DFT results

crystal, space group, case, method, cleavage energy [J/m²]
GaAlSe3, "Cmc21, no. 36", "ultrathin sheet, 1 monolayer", HSE06+D3, 0.23
Nb3Se2, "I4/mmm, no. 139", "ultrathin sheet, 1 monolayer", DFT-LDA, 0.23
In3GaTeSe3, Pm, "sheet, 1 layer", PET-OMat-S+D3(BJ) (machine-learned potential), 0.30
P2S3, Pmn21, "sheet, 4 layers", r2SCAN+D3(BJ), 0.23
VP2S6, "R3, no. 146", "ultrathin sheet, 1 monolayer", r2SCAN+D3(BJ), 0.31
Sb2SSeTe, "C2/m, no. 12", "ultrathin sheet, 1 monolayer", r2SCAN+D3(BJ), 0.30
Sn2ZnO3, "Pmmn, no. 59", "ultrathin sheet, 1 monolayer", r2SCAN+D3(BJ), 0.30
β-CuI, "P-3m1, no. 164", "ultrathin sheet, 1 monolayer", rVV10, 0.33
Hf2S3Se, Pm, "sheet, 3 layers", r2SCAN+D3(BJ), 0.35
GaSe, "C2/m, no. 12", "ultrathin sheet, 2-layer stack", r2SCAN+D3(BJ), 0.27
SnTiNb2S8, "C2, no. 5", "ultrathin sheet, 2-layer stack", HSE06+D3(BJ), 0.47
SnPt3S8, P2/m, "sheet, 3 layers", r2SCAN+D3(BJ), 0.40